With r²SCANh, we obtain for As1 In2 P1 (space group No. 115) a net moment per formula unit of 0.00 μB.
With r²SCAN, we obtain for TlBiF6 (space group Fm-3m) a net moment per formula unit of 0.00 μB.